First-principles data

Task: estimate the hybrid DFT (HSE06) result for orthorhombic CdZn3SeS2Te in Imm2, No. 44.
Answer: ΔH_mix relative to CdZn3Se3Te (Imm2) and CdZn3S3Te (Imm2) 0.700 meV atom⁻¹